Simulation summary

trigonal SnAl2Ga3La3O14 (P321), free holes | r2SCAN with spin–orbit coupling | Seebeck coefficient at 900 K (doping 1e+18 per cm³) 834 μV/K | Seebeck coefficient at 900 K (doping 1e+19 per cm³) 635 μV/K | Seebeck coefficient at 900 K (doping 1e+20 per cm³) 437 μV/K | Seebeck coefficient at 900 K (doping 1e+21 per cm³) 239 μV/K
rhombohedral NdKTe2 (R-3m), conduction electrons | HSE | Seebeck coefficient at 900 K (doping 1e+18 per cm³) -670 μV/K | Seebeck coefficient at 900 K (doping 1e+19 per cm³) -472 μV/K | Seebeck coefficient at 900 K (doping 1e+20 per cm³) -278 μV/K | Seebeck coefficient at 900 K (doping 1e+21 per cm³) -112 μV/K
orthorhombic barium metatantalate (Pbam), conduction electrons | HSE06 with spin–orbit coupling | Seebeck coefficient at 900 K (doping 1e+18 per cm³) -725 μV/K | Seebeck coefficient at 900 K (doping 1e+19 per cm³) -527 μV/K | Seebeck coefficient at 900 K (doping 1e+20 per cm³) -330 μV/K | Seebeck coefficient at 900 K (doping 1e+21 per cm³) -148 μV/K
monoclinic Sr(IO3)2·H2O (C2/c), free holes | r2SCAN with spin–orbit coupling | Seebeck coefficient at 900 K (doping 1e+18 per cm³) 779 μV/K | Seebeck coefficient at 900 K (doping 1e+19 per cm³) 581 μV/K | Seebeck coefficient at 900 K (doping 1e+20 per cm³) 383 μV/K | Seebeck coefficient at 900 K (doping 1e+21 per cm³) 188 μV/K